Calculated properties

Compound	Theory	Remark	sum of electronic and vibrational thermal conductivities at room temperature [W m⁻¹ K⁻¹]	κe at room temperature [W m⁻¹ K⁻¹]	Vibrational contribution to the thermal conductivity at room temperature [W m⁻¹ K⁻¹]
amorphous Zr54Ti24Ni22	r2SCAN meta-GGA	a learned potential made the glass; this method failed its lab check	5.08	4.47	0.61
glassy N₀.₄Si₀.₃₆W₀.₂₄	r2SCAN meta-GGA	a learned potential made the glass; the alloy has partly unmixed; this method failed its lab check	1.07	0.561	0.50